DFT results

compound; symmetry; method; result
AuMn; P4/nmm; DFT (r2SCAN); "unit-cell volume 65.64 Å³; number of formula units Z 2"
CuTlS; P4/nmm; r2SCAN+rVV10; "unit-cell volume 122.8 Å³; number of atoms in the cell 6"
Cu2LuLaO4; P-3m1; DFT (PBEsol); "unit-cell volume 128.8 Å³; number of atoms in the cell 8"
wurtzite-derived manganese germanium nitride; -; r2SCAN+rVV10; unit-cell volume (Z = 4) 187.8 Å³
Tl2Se3P2F12; P1; r2SCAN+rVV10; "unit-cell volume 335.2 Å³; number of formula units Z 1"
AlAu6Ge; I4/mmm; DFT (r2SCAN); "unit-cell volume 280.8 Å³; number of formula units Z 2"
PdNiGeSi; Pmm2; DFT (PBE); "unit-cell volume 55.99 Å³; number of formula units Z 1"
SrLaAg2Bi2; P-3m1; DFT (PBEsol); "unit-cell volume 168.9 Å³; number of atoms in the cell 6; volume per atom 28.15 Å³"
HfZrSi2O8; I-4m2; DFT (PBEsol); unit-cell volume (24 atoms) 259.4 Å³
BiTe2O5F; P21; r2SCAN+D4; "unit-cell volume 279.4 Å³; number of formula units Z 2"
NbSiSe4Br4; P-1; r2SCAN+rVV10; "unit-cell volume 602.4 Å³; number of formula units Z 2; volume per atom 30.12 Å³"
Co3TaAl2; Cm; PET-OMat-S (machine-learned potential); unit-cell volume (Z = 4) 311.5 Å³
SrNaSb; P4/nmm; r2SCAN+rVV10; unit-cell volume (6 atoms) 191.0 Å³
Cs2PbCl5Br; I4mm; SCAN; unit-cell volume (Z = 2) 593.8 Å³
Pb2H3I; P-3m1; DFT (r2SCAN); "unit-cell volume 117.2 Å³; number of atoms in the cell 6; volume per atom 19.54 Å³"
Li4Cu2Mn3F18; C2; PBE+U; "unit-cell volume 631.8 Å³; number of atoms in the cell 54"